SrZn2As2 (space group P-3m1, trigonal)
functional: HSE06+SOC
undoped thermopower S at 600 K with relaxation time inversely proportional to the DOS: -120 uV/K
undoped thermopower S at 900 K with relaxation time inversely proportional to the DOS: -114 uV/K

α-PbO2 (space group Pbcn)
functional: r2SCAN+SOC
remark: The undoped crystal's own electrons and holes change the coefficient by 10 μV/K or more up to 10²¹ per cm³ at 300 K, up to 10²¹ at 600 K and up to 10²¹ at 900 K, and the second set's often at heavier doping and lower temperature too. Those values, of which some even have their sign reversed, hang on the overlap, and on giving electrons and holes the same relaxation time. r2SCAN can close a real gap
undoped thermopower S at room temperature with relaxation time inversely proportional to the DOS: -106 uV/K
undoped thermopower S at 600 K with relaxation time inversely proportional to the DOS: -61 uV/K
undoped thermopower S at 900 K with relaxation time inversely proportional to the DOS: -49 uV/K

Ag2GeSiTe4 (space group Fmm2, orthorhombic)
functional: HSE06+SOC
undoped thermopower S at room temperature with relaxation time inversely proportional to the DOS: -481 uV/K
undoped thermopower S at 600 K with relaxation time inversely proportional to the DOS: -291 uV/K
undoped thermopower S at 900 K with relaxation time inversely proportional to the DOS: -224 uV/K

Sr5Bi2O2 (space group P4/mmm, tetragonal)
functional: r2SCAN+SOC
remark: The undoped crystal's own electrons and holes change the coefficient by 10 μV/K or more up to 10¹⁸ per cm³ at 600 K and up to 10¹⁹ at 900 K, and the second set's often at heavier doping and lower temperature too. Those values hang on the gap, and on giving electrons and holes the same relaxation time. r2SCAN usually makes a gap too narrow. HSE06 gives these bands a gap of 0.63 eV
undoped thermopower S at room temperature with relaxation time inversely proportional to the DOS: 257 uV/K
undoped thermopower S at 600 K with relaxation time inversely proportional to the DOS: 92 uV/K
undoped thermopower S at 900 K with relaxation time inversely proportional to the DOS: 18 uV/K

Y6PdBr10 (space group P-1)
functional: HSE06+SOC
undoped thermopower S at 600 K with relaxation time inversely proportional to the DOS: -397 uV/K
undoped thermopower S at 900 K with relaxation time inversely proportional to the DOS: -305 uV/K

Tl2PtCl6 (thallium chloroplatinate) (space group Fm-3m, cubic)
functional: r2SCAN+SOC
undoped thermopower S at 900 K with relaxation time inversely proportional to the DOS: -825 uV/K

AgInTeSe (space group Cc, monoclinic)
functional: r2SCAN+SOC
remark: The undoped crystal's own electrons and holes change the coefficient by 10 μV/K or more up to 10¹⁸ per cm³ at 600 K and up to 10¹⁹ at 900 K, and the second set's often at heavier doping and lower temperature too. Those values, of which some even have their sign reversed, hang on the gap, and on giving electrons and holes the same relaxation time. r2SCAN usually makes a gap too narrow. HSE06 gives these bands a gap of 0.81 eV
undoped thermopower S at room temperature with relaxation time inversely proportional to the DOS: -644 uV/K
undoped thermopower S at 600 K with relaxation time inversely proportional to the DOS: -314 uV/K
undoped thermopower S at 900 K with relaxation time inversely proportional to the DOS: -202 uV/K

Au2AsP2 (space group C2/m, monoclinic)
functional: HSE06+SOC
undoped thermopower S at room temperature with relaxation time inversely proportional to the DOS: -81 uV/K
undoped thermopower S at 600 K with relaxation time inversely proportional to the DOS: -79 uV/K
undoped thermopower S at 900 K with relaxation time inversely proportional to the DOS: -76 uV/K

Ca4Sb2Te (space group I-42d)
functional: HSE06+SOC
undoped thermopower S at 900 K with relaxation time inversely proportional to the DOS: 881 uV/K

hexagonal magnesium diboride
functional: HSE06+SOC
undoped thermopower S at room temperature with relaxation time inversely proportional to the DOS: 1 uV/K
undoped thermopower S at 600 K with relaxation time inversely proportional to the DOS: 3 uV/K
undoped thermopower S at 900 K with relaxation time inversely proportional to the DOS: 2 uV/K

CuInSe2 (copper indium selenide) (space group P-4m2, tetragonal)
functional: r2SCAN+SOC
remark: The undoped crystal's own electrons and holes change the coefficient by 10 μV/K or more up to 10¹⁹ per cm³ at 300 K, up to 10²⁰ at 600 K and up to 10²⁰ at 900 K, and the second set's often at heavier doping and lower temperature too. Those values, of which some even have their sign reversed, hang on the gap, and on giving electrons and holes the same relaxation time. r2SCAN usually makes a gap too narrow
undoped thermopower S at room temperature with relaxation time inversely proportional to the DOS: -21 uV/K
undoped thermopower S at 600 K with relaxation time inversely proportional to the DOS: -21 uV/K
undoped thermopower S at 900 K with relaxation time inversely proportional to the DOS: -22 uV/K

GeS (space group P21/m)
functional: HSE06+SOC
undoped thermopower S at room temperature with relaxation time inversely proportional to the DOS: -254 uV/K
undoped thermopower S at 600 K with relaxation time inversely proportional to the DOS: -173 uV/K
undoped thermopower S at 900 K with relaxation time inversely proportional to the DOS: -154 uV/K

BaCuN (space group C2/c)
functional: r2SCAN+SOC
remark: The undoped crystal's own electrons and holes change the coefficient by 10 μV/K or more up to 10²⁰ per cm³ at 300 K, up to 10²⁰ at 600 K and up to 10²¹ at 900 K, and the second set's often at heavier doping and lower temperature too. Those values, of which some even have their sign reversed, hang on the gap, and on giving electrons and holes the same relaxation time. r2SCAN can close a real gap. HSE06 gives these bands a gap of 0.55 eV
undoped thermopower S at room temperature with relaxation time inversely proportional to the DOS: -122 uV/K
undoped thermopower S at 600 K with relaxation time inversely proportional to the DOS: -101 uV/K
undoped thermopower S at 900 K with relaxation time inversely proportional to the DOS: -86 uV/K

Ta2NiRuSn2 (space group I-42d, tetragonal)
functional: HSE06+SOC
undoped thermopower S at 900 K with relaxation time inversely proportional to the DOS: -191 uV/K

Ba3Mg2Sb4 (space group C2/m, monoclinic)
functional: HSE06+SOC
undoped thermopower S at 600 K with relaxation time inversely proportional to the DOS: -15 uV/K
undoped thermopower S at 900 K with relaxation time inversely proportional to the DOS: -32 uV/K

LaMgAuP2 (space group P3m1, trigonal)
functional: r2SCAN+SOC
remark: The undoped crystal's own electrons and holes change the coefficient by 10 μV/K or more up to 10¹⁸ per cm³ at 600 K and up to 10¹⁹ at 900 K, and the second set's often at heavier doping and lower temperature too. Those values hang on the gap, and on giving electrons and holes the same relaxation time. r2SCAN usually makes a gap too narrow. HSE06 gives these bands a gap of 0.81 eV
undoped thermopower S at 600 K with relaxation time inversely proportional to the DOS: 322 uV/K
undoped thermopower S at 900 K with relaxation time inversely proportional to the DOS: 225 uV/K